DFT results

ScRu₃Al₂ [Cmmm] by r2SCAN → ε″ (interband, 0.5 eV) 67, ε″ (interband, 0.75 eV) 40, ε″ (interband, 1 eV) 25, ε″ (interband, 1.25 eV) 17, ε″ (interband, 1.5 eV) 11, ε″ (interband, 2 eV) 10
FeTa2O6 [P42/mnm], (100) surface, ending in 2 O over O, from the bulk band edges by r²SCAN+U → E_vac − E_VBM 6.7 eV